DFT results

[PBEsol+DMFT] Pt2TiSe3Te3 [P31m], under biaxial strain of +2.4% in the (0001) plane: electronic heat capacity coefficient γ = 2.196 mJ/(mol K²)
[a learned potential, harmonic, on a structure that the potential relaxed and DFT didn't] Ga2Mg2Te5 [P-3m1]: ratio of the lowest phonon gap's upper edge to its lower (1 if there is no gap) by a learned potential = 1.06, zero-point energy by a learned potential = 25.2 meV per atom, vibrational entropy at 298 K by a learned potential = 361.8 J/(mol K)
[r2SCAN+rVV10] a-Si-B-Zr-O (cation ratio Si:B:Zr = 61:30:9) (remark: a learned potential made the glass): vibrational entropy at 300 K = 1.77 k_B per atom, zero-point energy = 108 meV/atom
[DFT (r2SCAN)] Na3RhH6 [Pnma]: vibrational entropy (50 K) = 16 J/(mol K), vibrational entropy (100 K) = 53 J/(mol K), vibrational entropy (200 K) = 118 J/(mol K), vibrational entropy (298 K) = 167 J/(mol K), vibrational entropy (600 K) = 282 J/(mol K), vibrational entropy (1000 K) = 388 J/(mol K)